First-principles data

Within r2SCAN meta-GGA, tetragonal Ta<sub>4</sub>Ni<sub>4</sub>Ir<sub>5</sub> in I4/m, No. 87 is found to have a N(E<sub>F</sub>) including spin-orbit coupling of 0.47 per eV per atom and a cohesive energy per atom with spin-orbit coupling (SOC) of 6.68 eV per atom.

orthorhombic Mg<sub>3</sub>Ru<sub>2</sub>O<sub>7</sub> in Cmc2<sub>1</sub>, No. 36 was studied in r2SCAN meta-GGA, where its ρ<sub>calc</sub> equals 5.21 g/cc, its energy above the lowest-energy combination of other phases equals 83 meV/atom and its cohesive energy (E<sub>coh</sub>) equals 5.13 eV per atom.

orthorhombic Pb<sub>2</sub>(CO<sub>3</sub>)F<sub>2</sub> in Pbcn, No. 60 was studied in HSE06 hybrid DFT, where its computed smallest direct band-gap energy E<sub>g</sub>,dir equals 4.97 eV, its computed electronic band gap E<sub>g</sub> with SOC included equals 4.52 eV and its computed minimum direct band gap with spin-orbit coupling equals 4.58 eV.

tetragonal ScZr<sub>4</sub>Cu in P4/mmm, No. 123 was studied in r2SCAN meta-GGA, where its absolute value of eQV_zz/h at the copper nucleus equals 16.1 MHz and its highest Cu NQR frequency equals 8.06 MHz.

orthorhombic Sr<sub>2</sub>RhIr in Amm2, No. 38 was studied in r2SCAN meta-GGA, where its mean Bader atomic volume of strontium equals 21.5 Å^3, its mean Bader atomic volume of rhodium equals 32.2 Å^3 and its mean Bader atomic volume of iridium equals 35.7 Å^3.

Within HSE06+SOC, holes in the valence band of hexagonal BaCuAs in P6<sub>3</sub>/mmc, No. 194 is found to have a thermopower S with 1e+18 carriers/cm³ at 600 K of 40 μV/K, a thermopower S with 1e+19 carriers/cm³ at 600 K of 130 μV/K and a thermopower S with 1e+20 carriers/cm³ at 600 K of 118 μV/K.

orthorhombic Y<sub>4</sub>AuInO in Cmcm, No. 63 was studied in r2SCAN meta-GGA, where its Fermi-level DOS projected onto Y 4d orbitals (per eV per Y atom) equals 0.39, its Fermi-level DOS projected onto Au 5d orbitals (per eV per Au atom) equals 0.041, its Fermi-level DOS projected onto In 5s orbitals (per eV per In atom) equals 0.005, its Fermi-level DOS projected onto In 5p orbitals (per eV per In atom) equals 0.17 and its Fermi-level DOS projected onto O 2p orbitals (per eV per O atom) equals 0.014.

cubic LaYMg<sub>4</sub> in F-43m, No. 216 was studied in r2SCAN meta-GGA, where its closest Mg–Mg contact distance equals 3.06 Å, its Y–Mg nearest-neighbor distance equals 3.59 Å and its La–Mg nearest-neighbor distance equals 3.60 Å.

Within r2SCAN meta-GGA, monoclinic Na<sub>3</sub>NbO<sub>4</sub> (sodium orthoniobate) in C2/m, No. 12 is found to have a high-frequency dielectric constant of 3.20, an ionic permittivity of 10.0, a refractive index of 1.79, a birefringence Δn of 0.110, an optical reflectivity at photon energies below E<sub>g</sub> of 0.080 and an electronic polarizability volume of 9.78 Å³ per formula unit.

Within r2SCAN meta-GGA, tetragonal La-1111 is found to have a largest local spin moment inside an integration sphere of 2.91 μ_B. When LaFeAsO (P4/nmm) is measured, the ordered moment is 0.63 μB (for Fe, neutron scattering).

Within r2SCAN meta-GGA, tetragonal MnPd<sub>6</sub>As in P4/mmm, No. 123 is found to have a net spin moment of 0.64 μB per atom.

Within r2SCAN meta-GGA, orthorhombic In<sub>12</sub>V<sub>3</sub>TcO<sub>28</sub> in Imm2, No. 44 is found to have a net spin moment of 0.00 μB per atom.

I4/mmm TaNi2(110) on P-6m2 WC(10-11), fit 4 was studied in r²SCAN+rVV10, where its work of separation per unit area equals 5.17 J m-2, its minimum atom–atom distance between film and substrate equals 2.25 Å and its interfacial contact potential equals 0.648 eV.

Within r²SCAN+D3(BJ), triclinic AsNbO<sub>4</sub> in P-1, No. 2 is found to have a m<sub>h</sub>* (harmonic average over directions) of 1.695 m0.

Within r²SCAN and r²SCAN+rVV10, BaS3 in P-421m (remark: signs depend on the cell's orientation) is found to have an electronic contribution to the electro-optic coefficient r41 of 0.33 pm/V and an electronic contribution to the electro-optic coefficient r63 of 0.29 pm/V.

Within r2SCAN meta-GGA, tetragonal La<sub>2</sub>MgIr<sub>4</sub>Sn<sub>3</sub> in P-4m2, No. 115 is found to have a plasma frequency ω<sub>p</sub> of 3.44 eV, a v<sub>F</sub>,rms of 4.15 ×10⁵ m/s, a bulk resistivity × electron mean free path of 18.6 ×10⁻¹⁶ Ω m², an ω<sub>p</sub>,min of 3.01 eV, a maximum plasma energy ħω_p of 3.63 eV and a product of resistivity and electron mean free path along the most favourable axis of 16.9 ×10⁻¹⁶ Ω m².

Mg2Ni3In2 in R3m was studied in r2SCAN meta-GGA, where its ΔE<sub>f</sub> equals -0.20 eV per atom.

Within DFT (PBEsol), NbWTi2Si4 in Pmm2 is found to have a wavenumber of the lowest-lying optical phonon at the Brillouin zone centre (negative if imaginary) of 74.12 1/cm.

A nearest-neighbor H<sub>i</sub>–V<sub>Ga</sub> pair in zinc-blende gallium phosphide in F-43m, No. 216 was studied in HSE06 hybrid DFT, where its M<sub>tot</sub> (q = 0) equals 2 μ_B, its M<sub>tot</sub> (q = -1) equals 1 μ_B and its M<sub>tot</sub> (q = -2) equals 0 μ_B.

monoclinic Mg<sub>8</sub>AgAu<sub>2</sub> in C2/m, No. 12 was studied in r2SCAN meta-GGA, where its mean net atomic charge of Mg from Bader analysis equals 1.33 e, its mean net atomic charge of Ag from Bader analysis equals -3.15 e and its mean net atomic charge of Au from Bader analysis equals -3.74 e.

monoclinic C<sub>4</sub>H<sub>8</sub>AgNO<sub>3</sub>S<sub>2</sub> in P2<sub>1</sub>/c, No. 14 was studied in r²SCAN+rVV10, where its C–H nearest-neighbor distance equals 1.09 Å, its O–N nearest-neighbor distance equals 1.25 Å, its C–S nearest-neighbor distance equals 1.80 Å and its Ag–S nearest-neighbor distance equals 2.43 Å.

Within r2SCAN meta-GGA, cubic TaNi<sub>3</sub> in Pm-3n, No. 223 is found to have a density of states within about 0.4 eV of the Fermi energy of 0.838 states/eV per atom.

Within PET-MAD-S 1.6+D3(BJ) (machine-learned potential), trigonal HfTiS<sub>4</sub> in P-3m1, No. 164 (under biaxial strain of +3.6% in the (0001) plane, other dimensions fixed) is found to have a strain energy per atom of 27.27 meV/atom and an average in-plane normal stress (+ tensile, − compressive) of 5.413 GPa.

Within r²SCAN+rVV10, monoclinic In<sub>2</sub>HfI<sub>4</sub>Br<sub>2</sub> in C2/m, No. 12 is found to have an electron density-of-states effective mass of 1.8 m0, a N<sub>c</sub> at 300 K of 5.9e+19 cm^-3, an energy separation between the two lowest conduction bands of 0.32 eV, an effective hole mass of 0.83 m0, a hole density-of-states effective mass of 1.4 m0 and a N<sub>V</sub> (300 K) of 4.1e+19 cm^-3.

A chemically disordered alloy of Zn<sub>0.5</sub>Mg<sub>0.5</sub>SiP<sub>2</sub> in I-42d, No. 122 was studied in r2SCAN meta-GGA, where its ΔE<sub>mix</sub> equals 12.5 meV/atom, its solid-solution interaction parameter W equals 0.201 eV per shared site, its ρ<sub>calc</sub> equals 2.81 g/cc and its excess volume relative to Vegard's law equals 0.0 %.

V6Fe5Ru in Immm was studied in r2SCAN meta-GGA, where its μ<sub>0M</sub> equals 0.37 T and its spin polarisation at the Fermi level equals 39 %.

La2CuZnSi2 in P-6m2 was studied in DFT (PBEsol) (remark: without LO-TO splitting), where its highest optical phonon frequency at Γ equals 331 1/cm.

Within DFT (PBEsol), LaMnBiO6 in P312 (remark: not the ground state; doubtful) is found to have a m<sub>h</sub>* (harmonic average over directions) of 2.960 m0.

Within r²SCAN+U, BaGd2NiO5 in Immm is found to have a phonon cutoff frequency of 763 1/cm, a highest LO phonon frequency at Γ of 763 1/cm, a DOS-weighted average phonon frequency ω<sub>av</sub> of 269 1/cm, a Θ<sub>D</sub> from the first moment of the phonon DOS of 515 K, a maximum phonon gap of 137 1/cm and a phonon zero-point energy E<sub>ZP</sub> of 49.9 meV/atom.

Within r2SCAN meta-GGA, trigonal La<sub>3</sub>CuAl<sub>3</sub>Si<sub>2</sub> in P31m, No. 157 is found to have a cell parameter a of 7.240 Å and a cell length c of 4.391 Å.

orthorhombic CuSi<sub>2</sub>P<sub>3</sub> in Imm2, No. 44 (at a pressure of 6 GPa) was studied in DFT (PBEsol), where its wavenumber of the lowest-lying optical phonon at the Brillouin zone centre (negative if imaginary) equals 68.01 1/cm, its directionally averaged lattice thermal conductivity κ<sub>L</sub> at 300 K equals 25.37 W/m·K and its mean κ<sub>lat</sub> of the monoisotopic crystal at T = 300 K equals 25.80 W/m·K.

orthorhombic strontium zirconate in Pnma, No. 62 was studied in Boltzmann equation in r²SCAN, where its off-diagonal fraction κ<sub>OD</sub>/κ<sub>L</sub> at 600 K (BTE, r2SCAN) equals 34.39 %, its highest-to-lowest directional ratio of lattice thermal conductivity κ<sub>l</sub> at 600 K obtained by solving the BTE with r2SCAN force constants equals 1.03, its minimum principal component of κ<sub>ph</sub>(600 K) from the BTE at the r²SCAN level equals 2.17 W/m·K, its mean relative spectral width of the phonon modes at 600 K from Boltzmann transport theory at the r²SCAN level equals 7.27 % and its κ<sub>l</sub>,avg at T = 600 K (r²SCAN) equals 2.2 W/m·K.